Simulation summary

Ga2IClBr4 (P1, no. 1) by r²SCAN+D3(BJ) => conventional cell volume 230.4 Å³, number of formula units Z 1